First-principles data

V$_2$Cs$_3$Cl$_9$ in P6$_3$/mmc
functional: r2SCAN+U+rVV10
largest spin magnetic moment in an atom-centered sphere: 1.71 μ_B
average spin splitting in the highest 1 eV of occupied states: 0.000 eV
mean spin-splitting energy over the first 1 eV of the unoccupied bands: 0.00 eV
ΔE (lowest non-altermagnetic order minus lowest altermagnetic order): -0.1 meV per magnetic atom

Sc2CoNiGa in Imm2
functional: r2SCAN
largest spin magnetic moment in an atom-centered sphere: 0.37 μ_B

rhombohedral CuLaO$_3$
functional: r2SCAN
largest spin magnetic moment in an atom-centered sphere: 0.71 μ_B
average spin splitting in the highest 1 eV of occupied states: 0.021 eV
mean spin-splitting energy over the first 1 eV of the unoccupied bands: 0.011 eV
ΔE (lowest non-altermagnetic order minus lowest altermagnetic order): 79 meV per magnetic atom

Cu$_3$AgF$_9$ in P2$_1$
functional: r2SCAN+U
largest spin magnetic moment in an atom-centered sphere: 1.18 μ_B
ΔE (lowest non-altermagnetic order minus lowest altermagnetic order): -4.4 meV per magnetic atom

Pd$_6$VTa in P4/mmm
functional: r2SCAN
largest spin magnetic moment in an atom-centered sphere: 2.20 μ_B

MnFeTiP$_3$O$_{12}$ in R3c
functional: r2SCAN+U
largest spin magnetic moment in an atom-centered sphere: 4.33 μ_B
average spin splitting in the highest 1 eV of occupied states: 0.009 eV
mean spin-splitting energy over the first 1 eV of the unoccupied bands: 0.004 eV
ΔE (lowest non-altermagnetic order minus lowest altermagnetic order): 2.5 meV per magnetic atom

AuPt$_{12}$Mn$_3$ in P4/mmm
functional: r2SCAN
largest spin magnetic moment in an atom-centered sphere: 4.09 μ_B

Mn$_4$HfB$_2$ in Cmmm
functional: r2SCAN
largest spin magnetic moment in an atom-centered sphere: 2.86 μ_B

mottramite (lead copper vanadate hydroxide)
functional: r2SCAN+U
largest spin magnetic moment in an atom-centered sphere: 0.72 μ_B
average spin splitting in the highest 1 eV of occupied states: 0.019 eV
mean spin-splitting energy over the first 1 eV of the unoccupied bands: 0.009 eV
ΔE (lowest non-altermagnetic order minus lowest altermagnetic order): 0.6 meV per magnetic atom

PuS (plutonium monosulfide) in R$\bar{3}$m
functional: r2SCAN
largest spin magnetic moment in an atom-centered sphere: 4.88 μ_B

Li4CrReO6 in C2
functional: r2SCAN+U
largest spin magnetic moment in an atom-centered sphere: 2.40 μ_B

AuAs$_2$F$_{12}$ in P$\bar{1}$
functional: r2SCAN+rVV10
largest spin magnetic moment in an atom-centered sphere: 0.61 μ_B

HfFeCoSn in F-43m
functional: r2SCAN
largest spin magnetic moment in an atom-centered sphere: 1.75 μ_B

Fe$_2$HfSc in Fm$\bar{3}$m
functional: r2SCAN
largest spin magnetic moment in an atom-centered sphere: 2.01 μ_B

EuPd₂Sb₂ in P4/nmm
functional: r2SCAN
largest spin magnetic moment in an atom-centered sphere: 6.85 μ_B

K2ScUTe4 in P2/m
functional: r2SCAN+rVV10
largest spin magnetic moment in an atom-centered sphere: 2.77 μ_B